DFT results

GaIrNiSc in I-4m2; r2SCAN (remark: metallic, and in good metals electrons carry most of the heat); bulk modulus divided by modulus of rigidity 2.67; longitudinal wave speed cL 4.98 km s⁻¹; shear-wave speed cs 2.49 km s⁻¹; Debye velocity 2.79 km s⁻¹; T_Debye 342 K; κ_min 0.94 W/(m·K)
Cs2NaAs3O9 in R3; r2SCAN; density 3.84 g/cm³; energy above the convex hull of competing phases 32 meV atom⁻¹; cohesive energy 4.07 eV per atom
AuGaZr in P-6m2; r2SCAN; modulus of elasticity in shear 70 GPa; modulus of elasticity in tension 180 GPa
CsS2Tm in R-3m, substitutional F impurity at the S site (F(S)); HSE06 (remark: 4f levels left out); E(+1/0) - E_VBM 2.95 eV; E_CBM - E(+1/0) 0.05 eV